Bi<sub>3</sub>Te (Pmmn, #59) / r2SCAN+rVV10 / formation energy -0.01 eV/atom
PdSnTe<sub>3</sub>Se (P3m1, #156) / HSE06 hybrid DFT (remark: doubtful: it includes the strain energy of another functional's geometry) / formation energy -0.20 eV/atom
In<sub>2</sub>Cu<sub>3</sub> (P-3m1, #164) / r2SCAN+rVV10 / formation energy -0.01 eV/atom
Y<sub>6</sub>Si<sub>2</sub>AsS<sub>3</sub> (C2/m, #12) / r2SCAN meta-GGA / formation energy -1.77 eV/atom
GaZn<sub>3</sub>Ni<sub>3</sub> (R-3m, #166) / PET-OMat-S (machine-learned potential) / formation energy -0.24 eV/atom
Ni<sub>2</sub>SrSb<sub>2</sub> (I4/mmm, #139) / r2SCAN meta-GGA / formation energy -0.56 eV/atom
Ga<sub>2</sub>Al<sub>2</sub>N<sub>2</sub>AsSb (Pmm2, #25) / DFT-LDA / formation energy -0.43 eV/atom
SrMg6Zn2 (P4/mmm) / r2SCAN meta-GGA / formation energy -0.11 eV/atom
Sn<sub>6</sub>Ir<sub>7</sub>Zr<sub>4</sub> (Im-3m, #229) / r2SCAN meta-GGA / formation energy -0.57 eV/atom
BaCa2O3 (P-3m1) / r2SCAN meta-GGA / formation energy -2.98 eV/atom
ZnCdRb<sub>2</sub>Sb<sub>2</sub> (P-6m2, #187) / BEEF-vdW / formation energy -0.40 eV/atom
NdK<sub>3</sub>Si<sub>2</sub>O<sub>7</sub> (P6<sub>3</sub>/mcm, #193) / r2SCAN meta-GGA / formation energy -2.89 eV/atom
HfBaN<sub>2</sub>O<sub>8</sub> (C2/m, #12) / SevenNet-0+D3(BJ) (machine-learned potential) / formation energy -1.48 eV/atom
Al<sub>4</sub>GaFe<sub>5</sub> (P4/mmm, #123) / HSE06 hybrid DFT (remark: doubtful: it includes the strain energy of another functional's geometry) / formation energy 0.13 eV/atom
Zr6CO2N3 (C2/m) / r2SCAN meta-GGA / formation energy -2.06 eV/atom
Cs<sub>2</sub>GeSe<sub>2</sub>S (C2/m, #12) / r2SCAN+rVV10 / formation energy -1.10 eV/atom
Tl2UO6 (P321) / r2SCAN meta-GGA / formation energy -1.80 eV/atom
CrB-type NiPr / r2SCAN-L / formation energy -0.28 eV/atom [expt.: formation enthalpy -56.2 kJ/mol (298 K, high temperature calorimetry)]
MoAu<sub>2</sub>O<sub>6</sub> (P4<sub>2</sub>/mnm, #136) / r2SCAN meta-GGA / formation energy -0.69 eV/atom
AlPO<sub>4</sub> (P-6m2, #187) / r2SCAN meta-GGA / formation energy -2.13 eV/atom [expt.: AlPO4 (phase not stated): formation enthalpy -1733.8 kJ/mol (single crystal, 298 K)]
NiCoZr<sub>2</sub>Ge<sub>2</sub> (P2<sub>1</sub>/c, #14), 2/2 SL / optB88-vdW (remark: doubtful: it includes the strain energy of another functional's geometry) / formation energy -0.70 eV/atom
InAgY (P-62m, #189) / r2SCAN meta-GGA / formation energy -0.52 eV/atom
SrNaAs (Pnma, #62) / r2SCAN+rVV10 / formation energy -1.07 eV/atom
Ti<sub>2</sub>MnYO<sub>6</sub> (P4<sub>2</sub>/nmc, #137) / r2SCAN meta-GGA / formation energy -3.18 eV/atom